Density: theory against experiment

### anti-CdI2-type Ti2O (P-3m1)
| source | value | notes |
|---|---|---|
| r²SCAN | 5.109 g/cm³ | calculated |
| PBEsol | 5.196 g/cm³ | calculated |
| LDA | 5.35 g/cm³ | calculated |
| PBE | 5.019 g/cm³ | calculated |
| optB86b-vdW | 5.13 g/cm³ | calculated |
| measured | 5 g/cm³ | hexagonal, X-ray density |

### Pr2O2Se (P-3m1)
| source | value | notes |
|---|---|---|
| PBE | 6.41 g/cm³ | calculated |
| r²SCAN | 6.47 g/cm³ | calculated |
| PBEsol | 7.106 g/cm³ | calculated |
| r2SCAN+rVV10 | 6.54 g/cm³ | calculated |
| measured | 6.65 g/cm³ | hexagonal |

### orthorhombic CsCaI3 (Pnma)
| source | value | notes |
|---|---|---|
| r2SCAN+rVV10 | 4.13 g/cm³ | calculated |
| PBEsol | 4.331 g/cm³ | calculated |
| r²SCAN | 3.98 g/cm³ | calculated |
| measured | 4.1 g/cm³ | single crystal |

### SrBr2·6H2O (P321)
| source | value | notes |
|---|---|---|
| r2SCAN+rVV10 | 2.52 g/cm³ | calculated |
| measured | 2.386 g/cm³ | - |
| measured | 2.36 g/cm³ | 288 to 298 K |

### Ti5P3 (P63/mcm)
| source | value | notes |
|---|---|---|
| PBEsol | 4.91 g/cm³ | calculated |
| PBE | 4.75 g/cm³ | calculated |
| r²SCAN | 4.77 g/cm³ | calculated |
| measured | 4.82 g/cm³ | X-ray |
| measured | 4.69 g/cm³ | crystal or theoretical maximum density |

### LuCl3 (C2/m)
| source | value | notes |
|---|---|---|
| PBE+D3(BJ) | 4.059 g/cm³ | calculated |
| r²SCAN | 3.86 g/cm³ | calculated |
| r2SCAN+rVV10 | 4.14 g/cm³ | calculated |
| rev-vdW-DF2 | 4.08 g/cm³ | calculated |
| measured | 3.98 g/cm³ | monoclinic, 298 K, X-ray density |
| measured | 4 g/cm³ | - |

### HgS (P3221)
| source | value | notes |
|---|---|---|
| PBE | 6.88 g/cm³ | calculated |
| measured | 8.19 g/cm³ | cinnabar |
| measured | 8.1 g/cm³ | alpha, 298 K |
| measured | 8.09 g/cm³ | red, 298 K |
| measured | 8.176 g/cm³ | cinnabar |

### cubic Dy2O3
| source | value | notes |
|---|---|---|
| PBE0 | 8.33 g/cm³ | calculated |
| SCAN | 8.44 g/cm³ | calculated |
| r2SCAN+rVV10 | 8.4 g/cm³ | calculated |
| LDA | 8.69 g/cm³ | calculated |
| r²SCAN | 8.33 g/cm³ | calculated |
| measured | 8300 kg/m³, or 8.3 g/cm³ | - |
| measured | 8.16 g/cm³ | - |
| measured | 8.17 g/cm³ | cubic, theoretical density |

### cubic BAs (F-43m)
| source | value | notes |
|---|---|---|
| r2SCANh | 5.24 g/cm³ | calculated |
| PBEsol | 5.222 g/cm³ | calculated |
| r²SCAN | 5.2 g/cm³ | calculated |
| HSE06 | 5.24 g/cm³ | calculated |
| PBE | 5.096 g/cm³ | calculated |
| measured | 5.22 g/cm³ | zincblende, 300 K |

### K2NHS2O6 (C2/c)
| source | value | notes |
|---|---|---|
| r²SCAN | 2.52 g/cm³ | calculated |
| measured | 2.515 g/cm³ | - |
| measured | 2.49 g/cm³ | monoclinic, single crystal |

### double perovskite Ba2EuSbO6
| source | value | notes |
|---|---|---|
| r²SCAN | 6.93 g/cm³ | calculated |
| measured | 6.996 g/cm³ | - |

### UMn4Al8 (I4/mmm)
| source | value | notes |
|---|---|---|
| r²SCAN | 5.52 g/cm³ | calculated |
| measured | 5.6 g/cm³ | ThMn12 type, X-ray density |